Computed values

| crystal | space group | theory | result |
|---|---|---|---|
| Ta3NbNi2 | Fmm2 | MACE-MPA-0 (machine-learned potential) | unit cell volume 379.8 Å³; number of formula units Z 4 |
| Sc2N | I41/amd | r2SCAN | unit cell volume (Z = 4) 192.9 Å³ |
| Th3P4-type Nd3Te4 | - | LDA | unit cell volume 804.7 Å³; number of atoms in the cell 28 |
| Ga2AsSeCl | Pmn21 | rev-vdW-DF2 | unit cell volume (Z = 2) 253.4 Å³; volume per atom 25.34 Å³ |
| Be3RuTi4 | Im-3m | PET-OMAD-S (machine-learned potential) | unit cell volume (Z = 2) 208.2 Å³; volume per atom 13.01 Å³ |
| Sc2Co3Ru | R-3m | r2SCAN | unit cell volume (hexagonal axes) 261.0 Å³; number of atoms in the cell 18; volume per atom 14.50 Å³ |
| GeO2 | Fm-3m | LDA | unit cell volume 108.5 Å³; number of atoms in the cell 12; volume per atom 9.039 Å³ |
| Sr4V2O4(Se2O5)(SeO3)4 | Fdd2 | vdW-DF2 | unit cell volume 4240 Å³; number of formula units Z 8; volume per atom 16.06 Å³ |
| WIr2Co | Amm2 | MS-B86bl | unit cell volume (Z = 4) 216.5 Å³ |
| Pb2GaO3Cl | R32 | HSE06+D3 | unit cell volume (hexagonal axes) 442.3 Å³; number of formula units Z 3 |
| LaNi2Sb2 | I4/mmm | r2SCAN | unit cell volume 206.1 Å³; number of formula units Z 2; volume per atom 20.61 Å³ |
| Ca5Ni4V6O24 | I4122 | HSE06 | unit cell volume 1891 Å³; number of formula units Z 4 |